DFT results

With DFT-r2SCAN, we obtain for NdPdSb [P6$_3$/mmc, #194] (remark: 4f levels left out) an E_above_hull of 37 meV atom⁻¹, a Fermi-level density of states of 0.33 per eV per atom, a Sommerfeld constant without mass enhancement of 2.31 mJ/(mol K²), a density of 8.44 g/cm³ and a formation energy with SOC of -1.185 eV atom⁻¹.

Calculations on ScW$_2$Tc$_3$ [P4/mmm, #123] with DFT-r2SCAN yield an E_above_hull of 0.0 meV atom⁻¹, an atomization energy per atom of 6.66 eV atom⁻¹, a Fermi-level density of states of 0.31 per eV per atom, a Sommerfeld constant without mass enhancement of 4.38 mJ/(mol K²), a density of 12.44 g/cm³ and a formation energy with SOC of -0.195 eV atom⁻¹.

Calculations on Pd$_4$SnAs [Pnma, #62] with DFT-r2SCAN yield an E_above_hull of 19 meV atom⁻¹, an atomization energy per atom of 4.21 eV atom⁻¹, a Fermi-level density of states of 0.29 per eV per atom, a Sommerfeld constant without mass enhancement of 4.02 mJ/(mol K²), a density of 10.55 g/cm³ and a formation energy with SOC of -0.452 eV atom⁻¹.

With r2SCAN+rVV10, we obtain for TaVTe4 [P2/m] an E_above_hull of 44 meV atom⁻¹, an atomization energy per atom of 4.33 eV atom⁻¹, a Fermi-level density of states of 0.11 per eV per atom, a Sommerfeld constant without mass enhancement of 1.62 mJ/(mol K²), a density of 7.43 g/cm³ and a formation energy with SOC of -0.442 eV atom⁻¹.